Compound & Space group & Method & Result \\
\hline
Cd$_{2}$IBr$_{3}$ & C2/m & r²SCAN+rVV10 & theoretical E$_{g}$ (monolayer) 3.36 eV; theoretical minimum direct band gap of the monolayer 3.36 eV; theoretical E$_{g}$ (monolayer, with SOC) 3.26 eV \\
C$_{12}$H$_{12}$CaN$_{2}$O$_{8}$ & P2$_{1}$/c & HSE06 & theoretical E$_{g}$ (monolayer) 3.94 eV \\
TeSe$_{2}$ & R$\bar{3}$m & HSE06 & theoretical E$_{g}$ (monolayer) 0.90 eV \\
Pb$_{3}$MgBr$_{8}$ & R$\bar{3}$m & HSE06 & theoretical E$_{g}$ (monolayer) 3.80 eV \\